First-principles data

HSE06 + spin-orbit coupling run on Ca4YO10B3 (space group Cm), free carriers (electrons) finished: Seebeck coefficient (1e+18 cm⁻³ doping, 600 K) = -527 μV/K, Seebeck coefficient (1e+19 cm⁻³ doping, 600 K) = -331 μV/K, Seebeck coefficient (1e+20 cm⁻³ doping, 600 K) = -156 μV/K, Seebeck coefficient (1e+21 cm⁻³ doping, 600 K) = -51 μV/K
r2SCAN + spin-orbit coupling run on PbAgLa (space group P6_3mc), free carriers (electrons) (remark: The undoped crystal's own electrons and holes change the coefficient by 10 μV/K or more up to 10²¹ per cm³ at 300 K, up to 10²¹ at 600 K and up to 10²¹ at 900 K, and the second set's often at heavier doping and lower temperature too. Those values hang on the overlap, and on giving electrons and holes the same relaxation time. r2SCAN can close a real gap) finished: Seebeck coefficient (1e+18 cm⁻³ doping, 600 K) = -44 μV/K, Seebeck coefficient (1e+19 cm⁻³ doping, 600 K) = -46 μV/K, Seebeck coefficient (1e+20 cm⁻³ doping, 600 K) = -61 μV/K, Seebeck coefficient (1e+21 cm⁻³ doping, 600 K) = -74 μV/K
r2SCAN + spin-orbit coupling run on β-BaHfP2O8, mobile holes (h⁺) (remark: The holes are so heavy that they may hop rather than move in bands, which the calculation assumes) finished: Seebeck coefficient (1e+18 cm⁻³ doping, 600 K) = 863 μV/K, Seebeck coefficient (1e+19 cm⁻³ doping, 600 K) = 665 μV/K, Seebeck coefficient (1e+20 cm⁻³ doping, 600 K) = 466 μV/K, Seebeck coefficient (1e+21 cm⁻³ doping, 600 K) = 268 μV/K
r2SCAN + spin-orbit coupling run on SnBeN2 (space group Pna2_1), free carriers (electrons) finished: Seebeck coefficient (1e+18 cm⁻³ doping, 600 K) = -398 μV/K, Seebeck coefficient (1e+19 cm⁻³ doping, 600 K) = -209 μV/K, Seebeck coefficient (1e+20 cm⁻³ doping, 600 K) = -72 μV/K